Calculated properties

ordered Hf₀.₅Zr₀.₅O₂ (Pc, #7), defect pair of a Ti dopant on a Hf site and a Mg dopant on a Hf site, ordered alloy structure by DFT-r2SCAN (remark: the host may rearrange around Mg_Hf–Ti_Hf(+2); the host may rearrange around Mg_Hf(+1); a lower state of Mg_Hf(+1) may be missing) → complex binding energy (energy released on pairing) for Mg_Hf⁺ + Ti_Hf⁺ -> (Mg_Hf-Ti_Hf)²⁺ 0.32 eV
SrPbHf2O6 (Imm2) by r2SCAN with spin–orbit coupling → r2SCAN band gap with spin-orbit coupling 3.54 eV
B8 MgTe by r2SCAN+rVV10 → square root of the c-axis mean-square displacement (MSD) of Mg at 298 K 0.114 Å, rms thermal displacement of Mg atoms normal to the c axis at 298 K 0.127 Å, square root of the c-axis mean-square displacement (MSD) of Te at 298 K 0.103 Å, rms thermal displacement of Te atoms normal to the c axis at 298 K 0.096 Å
AgRa₂Br₆ (P2₁/c, #14) by r2SCAN+rVV10 → net magnetic moment μ 0.11 Bohr magnetons per atom
InAl₂GaAsBi₃ (Pm, #6), at p = 1 GPa by DFT-r2SCAN → atomic volume 30.5 Å^3/atom
Tl2Zn3TcF12 (R-3m) by DFT-r2SCAN → theoretical direct gap Eg^dir 2.82 eV, theoretical band gap with SOC 2.73 eV
TiFeNiSn (F-43m) by DFT-r2SCAN → Fe spin moment magnitude (with SOC) 2.06 μ_B
Mn12Rh4N (P2/m) by DFT-r2SCAN → average net Bader charge per Mn atom 0.52 e, average net Bader charge per Rh atom -1.17 e, average net Bader charge per N atom -1.60 e
D019 Fe₃Ge (0001) by DFT-r2SCAN → vacuum work function 4.70 eV
NiCu2 (I4/mmm), on the lattice of PdCu2 by DFT-PBEsol → N(E) within ~0.2 eV of EF 0.600 states/eV per atom, average Fermi velocity 4.155 10⁵ m/s, directionally averaged bare plasma frequency 5.240 eV, in-plane Drude plasma frequency 5.113 eV, unscreened plasma frequency along c 5.484 eV, mean ρ0 × λ over crystal directions 9.512 10⁻¹⁶ Ω m²
Fm-3m Rb2S(110) on Fd-3m Ge(110) by r2SCAN+rVV10 with HSE06 band edges → hole barrier from Rb₂S into Ge -2.44 eV, electron barrier from Ge into Rb₂S -0.154 eV
Mo₂Dy₅O₁₂ (C2, #5) by r2SCAN+U (remark: 4f levels left out) → E_hull 0.0 meV per atom, theoretical density 7.94 g/cm3, net non-4f magnetic moment 0.00 μB per formula unit
La2Th3O (C2/m), (201) surface by DFT-r2SCAN → surface energy 0.94 J/m²
ordered AlSb₀.₅As₀.₅ (I4̄2d, #122) by AMSET without the carriers' screening of phonons (r2SCAN's bands fitted to HSE06's, with spin-orbit coupling) → relative contribution of polar optical phonons to hole scattering in the pure crystal at 600 K 86 %, AMSET peak σS² along the most favorable axis divided by σS² along the least favorable axis at equal p-type doping and 600 K 1.0, maximum p-type power factor along the best axis at 600 K from AMSET 29.8 μW/(cm K²), σ (p = 10¹⁹ cm⁻³, 600 K, AMSET) 76 S/cm, μp from AMSET at 600 K and 10¹⁹ holes/cm³ 48 cm2/V·s
SrTe₃ (P4̄2₁m, #113) by r2SCAN+rVV10 → electron density-of-states effective mass 0.63 m0, CB effective density of states at 300 K 1.3e+19 cm^-3, energy of the next conduction band above the lowest one 0.34 eV, hole effective mass mh* 0.68 m0, hole DOS effective mass 0.75 m0, valence band effective density of states Nv at 300 K 1.6e+19 cm^-3
rhombohedral BiBaO₃ (R3̄, #148), missing O atom by r2SCAN with HSE06 band edges (remark: further charges may be stable) → ε(0/2+) − Ev 0.73 eV, Ec − ε(0/2+) 0.03 eV
Ti₄C₃O (Cmmm, #65) by DFT-r2SCAN → incompressibility 257 GPa
RhIr2Al4 (R-3m) by DFT-r2SCAN → modulus of rigidity (G) 83.6 GPa, Young's modulus 219 GPa, lateral contraction ratio ν 0.31, theoretical density 9.57 g/cm3, K 192 GPa, universal anisotropy factor AU 0.10
Y4CuIn (P21/m), Sc substituting for Y (12-fold site), 1 in 16 by DFT (LDA) → N(E) within ~0.4 eV of EF 1.069 states/eV per atom
Y4Ag2GaAl (R-3m) by DFT-r2SCAN → principal component of the electric field gradient at the silver site 0.46 ×10²¹ V/m², EFG asymmetry parameter η at the Ag site 0.00, principal component of the electric field gradient at the gallium site 0.07 ×10²¹ V/m², EFG asymmetry parameter η at the Ga site 0.00, size of the Ga NMR quadrupolar coupling CQ 0.297 MHz, maximum gallium nuclear quadrupole resonance (NQR) frequency 0.149 MHz
PrK₂Cl₅ (Pnma, #62) by r2SCAN+rVV10 → vibrational contribution to the free energy at 50 K 25 meV per atom, vibrational contribution to the free energy at 100 K 20 meV per atom, vibrational contribution to the free energy at 200 K -3 meV per atom, vibrational contribution to the free energy at 298 K -37 meV per atom, vibrational contribution to the free energy at 600 K -186 meV per atom, vibrational contribution to the free energy at 1000 K -443 meV per atom
BiSeBr, free-standing 2D crystal by DFT-HSE06 → cell parameter a 4.141 Å, geometric thickness (center to center of the outermost atoms) 3.426 Å
SrLi₂SiO₄ (P3₁21, #152), evaluated at temperature T = 300 K by DFT-r2SCAN → κL along a in a single 100 nm grain 2.9 W/(m·K), intragranular κ_lat along the b axis (grain size 100 nm) 2.9 W/(m·K), lattice contribution to the thermal conductivity along c within one grain of size 100 nm 2.8 W/(m·K)
GaLaBaO₄ (P2₁2₁2₁, #19) by DFT-r2SCAN → highest polar longitudinal optical phonon frequency 703 cm^-1
RbCs₃OI₂ (Immm, #71), in the Cs₃RbOBr₂ lattice by AM05 → theoretical smallest direct gap 1.057 eV
Fe₂BaP₄ (I4/mmm, #139) by DFT-r2SCAN → principal component of the electric field gradient at the barium site -4.79 ×10²¹ V/m², EFG asymmetry parameter η at the Ba site 0.00, size of the Ba NMR quadrupolar coupling CQ 27.3 MHz, maximum barium nuclear quadrupole resonance (NQR) frequency 13.7 MHz, principal component of the electric field gradient at the iron site 2.89 ×10²¹ V/m², EFG asymmetry parameter η at the Fe site 0.00
Bi₈AuNi₃ (R3̄, #148) by DFT-r2SCAN → Fermi-level DOS including spin-orbit effects 0.44 per eV per atom
Pd₄Ni (I4/mmm, #139), neutral missing Pd atom, Wyckoff 4e, x = 0, y = 0, z = 0.2, palladium-rich growth conditions by DFT-r2SCAN → energy of formation 1.30 eV
BaAsN (C2/m) by r2SCAN+rVV10 → C_abs/V of a small sphere in water (400–700 nm) 18 μm²/μm³, C_abs/V of a small sphere in water (700–1350 nm) 16 μm²/μm³
Cu₃Sr₂ (Cmcm, #63) by DFT-r2SCAN → interband imaginary permittivity ε″ at 0.5 eV 51, interband imaginary permittivity ε″ at 0.75 eV 33, interband imaginary permittivity ε″ at 1 eV 27, interband imaginary permittivity ε″ at 1.25 eV 19, interband imaginary permittivity ε″ at 1.5 eV 13, interband imaginary permittivity ε″ at 2 eV 11
CdMg₂O₃ (Cmc2₁, #36) by derived from first-order quasi-harmonic phonons in HSE06 (with r2SCAN's k-mesh correction) → absolute deviation of the average CLTE at 300 K from 17 × 10⁻⁶/K, calculated with HSE06 12.08 10⁻⁶/K
Fr2InBr5 (I4mm) by r2SCAN+rVV10 shifted to the HSE06 gap → n⊥c (λ = 589 nm) 1.83, index of refraction along c at a wavelength of 589 nm 1.77